AgScV2Te4 (P21/m), temperature: 300, mass of: Sc, mass: 175.0; Boltzmann equation in r²SCAN, with Sc's mass set to 175 (remark: without scattering by spins); b-axis lattice thermal conductivity at 300 K (BTE, r2SCAN) with the atomic mass of one element changed 0.91 W/m-K; lattice thermal conductivity along the c axis at 300 K (BTE, r2SCAN, one element's mass modified) 0.53 W/m-K